| crystal | space group | functional | result |
|---|---|---|---|
| triclinic C12H8CdN2O5 | P-1, triclinic | r²SCAN+rVV10 | electric field gradient V_zz at Cd 11.8 ×10²¹ V/m²; EFG asymmetry (Cd) 0.74 |
| tetragonal Rb2CuAuF6 | I4/mmm, tetragonal | HSE06 | theoretical E_gap 2.51 eV |